[Meep, on r²SCAN+rVV10 with the gap of HSE06] Sn16Te7O40 in #1: wire-grid PER at 193 nm = 22.1 dB, wire-grid polarizer transmittance at 193 nm = 36 %